compound	space group	system	functional	result
K3Y2ScS6	C2/m	at 300 K	r²SCAN+rVV10	third-order anharmonic force in classically sampled thermal configurations as a percent of the harmonic force 18; 4ph percentage of the scattering rate of heat-carrying modes 6; wave-like tunneling share of κL in percent 5
Sr₃MnTiO₇	I4mm	T = 600 K	r²SCAN+U	third-order anharmonic force in classically sampled thermal configurations as a percent of the harmonic force 20; 4ph percentage of the scattering rate of heat-carrying modes 15; wave-like tunneling share of κL in percent 25
monoclinic barium carbonate	-	T = 300 K	r2SCAN	third-order anharmonic force in classically sampled thermal configurations as a percent of the harmonic force 13
NiGaF₆	R3̄	T = 300 K	r²SCAN+U	third-order anharmonic force in classically sampled thermal configurations as a percent of the harmonic force 18; 4ph percentage of the scattering rate of heat-carrying modes 7; wave-like tunneling share of κL in percent 4
MgZnSe₂	Pmn2₁	T = 300 K	r²SCAN+rVV10	third-order anharmonic force in classically sampled thermal configurations as a percent of the harmonic force 21; 4ph percentage of the scattering rate of heat-carrying modes 14; wave-like tunneling share of κL in percent 1
indium orthotantalate	C2/m	T = 300 K	r2SCAN	third-order anharmonic force in classically sampled thermal configurations as a percent of the harmonic force 14; 4ph percentage of the scattering rate of heat-carrying modes 7; wave-like tunneling share of κL in percent 5
BaCrAsO₆	P312	T = 600 K	r²SCAN+U	third-order anharmonic force in classically sampled thermal configurations as a percent of the harmonic force 19; 4ph percentage of the scattering rate of heat-carrying modes 11; wave-like tunneling share of κL in percent 19
Ba₄Ir₂O₉	P3̄m1	T = 300 K	r2SCAN	third-order anharmonic force in classically sampled thermal configurations as a percent of the harmonic force 16; 4ph percentage of the scattering rate of heat-carrying modes 10; wave-like tunneling share of κL in percent 15